DFT results

| compound | space group | theory | result |
|---|---|---|---|
| LiSiON | Pmn21 | DFT-r2SCAN | unit cell volume (Z = 2) 77.60 Å³ |
| cubic SnCaF₆ | Fm-3m, #225 | DFT-PBEsol | unit cell volume 600.2 Å³; number of formula units Z 4; volume per atom 18.76 Å³ |
| paraelectric NbLiO₃ | - | DFT-r2SCAN | unit cell volume (hexagonal axes) 318.6 Å³; number of formula units Z 6; volume per atom 10.62 Å³ |
| orthorhombic Mn₃B₄ | Immm, #71 | RPBE | unit-cell volume 114.1 Å³; number of atoms in the cell 14 |
| trigonal In₂YbSb₂ | P-3m1, #164 | DFT-PBEsol | unit cell volume 147.8 Å³; number of formula units Z 1 |
| LaMgZn2 | Fm-3m | DFT-r2SCAN | unit cell volume 352.3 Å³; number of atoms in the cell 16 |
| tetragonal NbK₂O₃F | I4mm, #107 | SevenNet-0 (machine-learned potential) | conventional cell volume (Z = 2) 225.0 Å³ |
| c-ZrO₂ | - | DFT-r2SCAN | unit-cell volume (Z = 4) 131.8 Å³; volume per atom 10.98 Å³ |
| triclinic AlGaSTeSe | P1, #1 | DFT-r2SCAN | unit cell volume 268.1 Å³; number of formula units Z 2 |
| Ni5Au3In4 | P3m1 | DFT-r2SCAN | unit-cell volume 188.2 Å³; number of formula units Z 1 |
| tetragonal Si | P4₁2₁2, #92 | DFT-r2SCAN | unit-cell volume (20 atoms) 412.0 Å³; volume per atom 20.60 Å³ |
| Na5Mn6Sb4As2 | I4/mmm | DFT-PBE | volume of the conventional unit cell (Z = 2) 765.7 Å³ |